{"formula": "colquiriite LiCaAlF6", "xc": "vdW-DF2", "cell volume (Z = 2) [Å³]": 219.2}
{"formula": "wurtzite MgTe", "sg": "P63mc", "xc": "SCAN", "cell volume [Å³]": 134.8, "number of formula units Z": 2}
{"formula": "Hf2 Ir3 Mg1", "sg": "P4/mmm, tetragonal", "xc": "DFT-PBEsol", "cell volume (Z = 1) [Å³]": 98.47}
{"formula": "Ge3 S5", "sg": "P21, monoclinic", "xc": "r²SCAN+rVV10", "cell volume (Z = 2) [Å³]": 377.3}
{"formula": "Au1 Ga2 La1 Pd1", "sg": "P4/nmm, tetragonal", "xc": "DFT-r2SCAN", "cell volume (Z = 2) [Å³]": 202.3}
{"formula": "C1 Nb1 Ta1", "sg": "P31m, trigonal", "xc": "SevenNet-0 (machine-learned potential)", "cell volume [Å³]": 127.9, "number of formula units Z": 3, "volume per atom [Å³]": 14.21}
{"formula": "ScSbS", "sg": "P4/nmm", "xc": "PET-OMat-S (machine-learned potential)", "cell volume [Å³]": 132.1, "number of atoms in the cell": 6}
{"formula": "Fe1 La1 Si3", "sg": "I4mm, tetragonal", "xc": "LAK", "cell volume (10 atoms) [Å³]": 171.9}
{"formula": "Mg1 Sn2", "sg": "P-62m, hexagonal", "xc": "DFT (LDA)", "cell volume [Å³]": 142.8, "number of atoms in the cell": 6, "volume per atom [Å³]": 23.79}
{"formula": "BiPO4", "sg": "Cmcm", "xc": "MACE-MPA-0 (machine-learned potential)", "cell volume (24 atoms) [Å³]": 332.3}
{"formula": "HgF2", "sg": "Pmm2", "xc": "DFT-r2SCAN", "cell volume [Å³]": 261.7, "number of atoms in the cell": 18}
{"formula": "Cs1 O6 Te1 V1", "sg": "C2, monoclinic", "xc": "DFT-HSE06", "cell volume (Z = 8) [Å³]": 1017}
{"formula": "NiAs-type NiS", "xc": "SCAN", "cell volume (4 atoms) [Å³]": 52.15}
{"formula": "CdAu2Al", "sg": "P4/mmm", "xc": "MACE-MPA-0 (machine-learned potential)", "remark": "doubtful: it relaxed to a cell whose proportions differ from the given one's by over 8%", "cell volume (Z = 1) [Å³]": 72.26}
{"formula": "MgScZr2", "sg": "Pmm2", "xc": "DFT-r2SCAN", "cell volume (4 atoms) [Å³]": 93.62}
{"formula": "RbPuSnI6", "sg": "P312", "xc": "r²SCAN+rVV10", "cell volume [Å³]": 426.3, "number of atoms in the cell": 9}
{"formula": "Fe5 Pd1", "sg": "P-3m1, trigonal", "xc": "DFT-PBEsol", "cell volume (6 atoms) [Å³]": 72.55}
{"formula": "Ge4 Si1", "sg": "I-4m2, tetragonal", "xc": "GFN1-xTB (tight binding)", "cell volume [Å³]": 477.0, "number of formula units Z": 4}
{"formula": "N1 Sc7", "sg": "R-3m, rhombohedral", "xc": "DFT-r2SCAN", "cell volume (hexagonal axes) [Å³]": 522.2, "number of formula units Z": 3}
{"formula": "Cu1 Ga1 O2", "sg": "P-6m2, hexagonal", "xc": "r²SCAN+U", "cell volume [Å³]": 41.48, "number of atoms in the cell": 4}
{"formula": "Ba2TaMoO6", "sg": "Fm-3m", "xc": "DFT-r2SCAN", "cell volume (40 atoms) [Å³]": 551.6}
{"formula": "Hf1 Mo2", "sg": "Fd-3m, cubic", "xc": "r²SCAN-L", "cell volume (Z = 8) [Å³]": 432.4, "volume per atom [Å³]": 18.02}
{"formula": "Cl2 Cu1 N1 Na4", "sg": "Immm, orthorhombic", "xc": "DFT-r2SCAN", "cell volume (Z = 2) [Å³]": 345.8}
{"formula": "C3 Si2", "sg": "I-4m2, tetragonal", "xc": "GFN1-xTB (tight binding)", "cell volume [Å³]": 200.4, "number of formula units Z": 4}